{"compound": "Sc4As3Sb", "space_group": "Cmmm", "method": "PBEsol", "remark": "without LO-TO splitting", "highest zone-center phonon [cm⁻¹]": 284}